## Ga6Ta5 (Cmmm), pressure: 20 GPa
WC results
calculated energy band gap: 0.00 eV

## amorphous Si20.8Mg13.2Zr3.8O62.3
r2SCAN with HSE06's shift results
remark: a learned potential made the glass
calculated Tauc gap energy E_T: 5.711 eV
n at 633 nm: 1.636

## SnTe3 (P21/m)
r2SCAN+rVV10 results
mean atomic volume: 33.5 Å^3/atom

## O3TiZn (Cmc2_1)
r2SCAN results
NLO coefficient d_powder: 6.61 pm/V
largest second-harmonic generation d coefficient for all-parallel polarisations: 13.6 pm/V
Miller's ratio: 0.073 pm/V

## Ge2Sc5Te2 (Cmce), (100) surface plane
PBEsol results
WF: 3.77 eV

## Cu4Ga3SnY2 (P-4m2)
r2SCAN results
nearest-neighbour Cu–Ga distance: 2.35 Å
nearest-neighbour Cu–Sn distance: 2.56 Å
nearest-neighbour Y–Ga distance: 3.15 Å

## AlPtY2 (P4/mmm), (110) surface plane, 12.5 Å thick
PBEsol results
WF: 3.59 eV

## PSnSr (P4/nmm)
r2SCAN results
ħΩ_p: 4.1 eV
square root of the mean-square Fermi velocity: 0.80 ×10⁶ m/s
ω_log: 8.7 meV
Allen–Dynes root-mean-square phonon frequency ω_2: 12 meV
λ⟨ω²⟩: 85 meV²
λ-weighted median phonon energy: 7.9 meV